r2SCAN+D3(BJ) gives ordered ZrS$_{0.5}$Se$_{1.5}$ (#31) a volume of the unit cell (12 atoms) of 302.9 Å³.
DFT-r2SCAN predicts that CaAu$_5$ (#191) has a volume of the unit cell of 123.8 Å³ and a number of atoms in the cell of 6.
DFT-r2SCAN gives Fe16InGa (C2/m) (remark: doubtful) a volume of the unit cell of 446.3 Å³ and a number of formula units Z of 2.
MACE-MPA-0 (machine-learned potential) gives K$_2$Pb$_2$Si$_2$O$_7$ (#147) a volume of the unit cell of 226.6 Å³ and a number of atoms in the cell of 13.
PET-OMat-S (machine-learned potential) gives Zr6CrSb2 (P-62m) a volume of the unit cell of 194.6 Å³ and a number of formula units Z of 1.
EAM (force field) predicts that TiTa$_3$Co$_8$ (#156) has a volume of the unit cell of 156.2 Å³, a number of formula units Z of 1 and a volume per atom of 13.01 Å³.
DFT-r2SCAN gives Mg$_2$GeSe$_4$ (#227) a volume of the unit cell (56 atoms) of 1291 Å³.
r2SCANh predicts that Cu$_6$GaO$_8$ (#225) has a volume of the unit cell of 727.8 Å³, a number of formula units Z of 4 and a volume per atom of 12.13 Å³.
MACE-MPA-0 (machine-learned potential) gives RuMo2 (P-3m1) a volume of the unit cell of 45.38 Å³ and a number of formula units Z of 1.
DFT-r2SCAN predicts that Sr$_2$ZnIn$_3$ (#8) has a volume of the unit cell of 337.3 Å³ and a number of formula units Z of 2.
DFT-r2SCAN gives TaReO6 (P21) a volume of the unit cell of 215.4 Å³ and a number of formula units Z of 2.
PET-MAD-S 1.6 (machine-learned potential) predicts that CGe2Pb3Si2 (Cm) has a volume of the unit cell (16 atoms) of 396.8 Å³.
PET-MAD-S 1.6 (machine-learned potential) predicts that Cd2PCl (P3m1) has a volume of the unit cell of 111.2 Å³, a number of atoms in the cell of 4 and a volume per atom of 27.79 Å³.
rev-vdW-DF2 gives SnGeS2 (Cc) a volume of the unit cell of 732.3 Å³ and a number of atoms in the cell of 32.
DFT-r2SCAN gives NaPrCr$_2$O$_6$ (#65) a volume of the unit cell of 214.2 Å³ and a number of atoms in the cell of 20.
DFT (LDA) gives CdGaAsSe (R3m) a volume of the unit cell (hexagonal axes) of 293.6 Å³ and a number of atoms in the cell of 12.
DFT-PBEsol predicts that Fe$_2$Co$_3$ (#166) (remark: not the ground state) has a volume of the unit cell (hexagonal axes, Z = 3) of 157.9 Å³.
PET-OMAD-S (machine-learned potential) predicts that CaPt$_5$ (#191) has a volume of the unit cell of 106.8 Å³ and a number of formula units Z of 1.
MACE-MPA-0 (machine-learned potential) gives FeCoMn (Pnma) a volume of the unit cell of 129.1 Å³ and a number of atoms in the cell of 12.
DFT (LDA) predicts that Nb3CrAl2B2 (P3m1) has a volume of the unit cell of 110.2 Å³ and a number of formula units Z of 1.
DFT-PBEsol gives Ta$_3$NbAu (#8) a volume of the unit cell (10 atoms) of 175.1 Å³ and a volume per atom of 17.51 Å³.
r2SCAN+U+rVV10 gives SmTbMn2O6 (P21/m) a volume of the unit cell (Z = 2) of 230.2 Å³.
DFT-PBE predicts that ordered HfTa$_{0.5}$Nb$_{0.5}$C$_2$ (#44) has a volume of the unit cell (32 atoms) of 378.6 Å³.
r2SCAN+rVV10 gives AgAlSeS (#156) a volume of the unit cell (4 atoms) of 78.36 Å³.
DFT-PBEsol gives paolovite (Pd$_2$Sn) a volume of the unit cell (Z = 4) of 197.3 Å³.
DFT-PBEsol predicts that VCoSi (F-43m) has a volume of the unit cell (Z = 4) of 154.1 Å³.
DFT-r2SCAN gives Y2AgZn16 (R3m) a volume of the unit cell (hexagonal axes, Z = 3) of 890.3 Å³.
DFT-r2SCAN predicts that KTlBiF$_6$ (#65) has a volume of the unit cell (Z = 4) of 588.6 Å³.
r2SCANh predicts that AgAuInAlS2Se2 (C2) has a volume of the unit cell (Z = 2) of 388.7 Å³.
DFT-r2SCAN gives tetragonal TlSe a volume of the unit cell (Z = 8) of 470.1 Å³.
DFT-PBEsol predicts that B2 HfRu (Pm-3m) has a volume of the unit cell of 32.89 Å³, a number of atoms in the cell of 2 and a volume per atom of 16.45 Å³.
r2SCAN+D3(BJ) predicts that Ba6Os2N6O (R-3) has a volume of the unit cell (hexagonal axes, 45 atoms) of 966.2 Å³ and a volume per atom of 21.47 Å³.